Calculated properties

* Al7 La3 Si1 Sr1 [R3m]: DFT (r2SCAN) net magnetisation 0.00 μB per formula unit
* NaTl2Sn [Fm-3m]: DFT (r2SCAN) net magnetic moment 0.00 μB per formula unit
* Pd2Cu3Zn2 [R-3m]: DFT (r2SCAN) total magnetic moment 0.00 μB per formula unit
* Fe1 Ge2 Hf1 Zr1 [C2/m]: DFT (r2SCAN) total spin moment 0.00 μB per formula unit